* RhAs$_{2}$ [P2$_{1}$/c], for T = 600 K: r2SCAN meta-GGA Λ$_{median}$ of heat-carrying phonons 39 nm, median speed of heat-carrying phonons 2.9 km/s, median lifetime of heat-carrying phonons 13 ps
* Al$_{2}$SnO$_{4}$F$_{2}$ [Pnma], for T = 600 K: r2SCAN meta-GGA Λ$_{median}$ of heat-carrying phonons 17 nm, median speed of heat-carrying phonons 3.3 km/s, median lifetime of heat-carrying phonons 5.4 ps
* IrTaO$_{4}$ [I4$_{1}$md], for T = 300 K: r2SCAN meta-GGA Λ$_{median}$ of heat-carrying phonons 82 nm, median speed of heat-carrying phonons 2.8 km/s, median lifetime of heat-carrying phonons 21 ps
* Sr$_{4}$NF$_{5}$ [Immm], for T = 300 K: r2SCAN meta-GGA Λ$_{median}$ of heat-carrying phonons 14 nm, median speed of heat-carrying phonons 2.3 km/s, median lifetime of heat-carrying phonons 6.6 ps